Simulation summary

the VNi4P16 (10-1) surface (#15) (top layer P, then Ni and 3 P) was studied in r2SCAN meta-GGA, where its E_surf equals 0.86 J/m^2.
C10H8B2N4F4 (#12) was studied in r2SCAN+rVV10 shifted to the HSE06 gap, where its calculated excess of the optical onset over the energy gap equals 0.00 eV, its threshold energy for direct absorption of 10 per micrometer equals 2.34 eV, its direct absorption coefficient at 589 nm equals 0.00 per μm and its limiting efficiency of a 0.5-micrometre-thick solar cell based on the direct absorption spectrum equals 17.8 %.